Simulation summary

crystal  space group  functional  result
Cl2F4Rb2W  C2/m, No. 12  hybrid DFT (HSE06)  sizes of the largest moments within atomic spheres (W) 0.89 μB
Br5In4Rb  I4/m, No. 87  r2SCAN+rVV10  electron density of states mass 1.1 m_e; effective density of conduction states at 300 K 3e+19 per cm³; distance to the next conduction band 0.42 eV; hole mass 0.52 m_e; hole density of states mass 1.4 m_e; effective density of valence states at 300 K 4.1e+19 per cm³